According to GGA-PBEsol, Ta$_{4}$Nb$_{2}$CN$_{5}$ (Pm) has a unit cell volume (Z = 1) of 136.4 Å³.

According to r²SCAN, Li$_{3}$Ti$_{3}$Ta$_{2}$Co$_{5}$Ge$_{5}$ (R3m) has a unit-cell volume (hexagonal axes) of 707.9 Å³, a number of atoms in the cell of 54 and a volume per atom of 13.11 Å³.

According to GGA-PBEsol, Cr$_{16}$SiB$_{15}$ (Amm2) has a unit cell volume of 536.3 Å³, a number of formula units Z of 2 and a volume per atom of 8.380 Å³.

At the rSCAN level, B20 cobalt monosilicide (P2$_{1}$3) shows a unit-cell volume of 84.41 Å³ and a number of formula units Z of 4.